Simulation summary

cubic WNa₂O₄ in Fd3̄m was studied in r2SCAN+rVV10, where its unit cell volume (56 atoms) equals 737.5 Å³ and its volume per atom equals 13.17 Å³. Within r2SCAN+rVV10, Nb2O5 in C2/m is found to have a unit cell volume of 182.6 Å³, a number of atoms in the cell of 14 and a volume per atom of 13.04 Å³. Within PET-OMat-S (machine-learned potential), tetragonal Ag₂USi₂ in P4/nmm is found to have a unit cell volume of 190.2 Å³ and a number of formula units Z of 2. Within PBEsol, tetragonal ZnMgO₂ in I4₁/amd is found to have a unit cell volume of 152.8 Å³ and a number of formula units Z of 4. zincblende CoO was studied in r2SCAN+rVV10, where its unit cell volume (Z = 4) equals 90.24 Å³. monoclinic CoIrGe₂ in P2₁ was studied in PET-OMat-S (machine-learned potential), where its unit cell volume equals 113.2 Å³, its number of atoms in the cell equals 8 and its volume per atom equals 14.15 Å³. triclinic MnVO₇P in P1 was studied in r2SCAN+U, where its unit cell volume (10 atoms) equals 114.6 Å³. rhombohedral AlBiPAs in R3m was studied in PBEsol, where its unit cell volume (hexagonal axes) equals 646.0 Å³ and its number of atoms in the cell equals 24.